Calculated properties

crystal & symmetry & method & conventional cell volume (Z = 3) [Å³] & volume per atom [Å³] \\
\hline
RbGdF4 & P-6 & PBE & 283.5 & 15.75 \\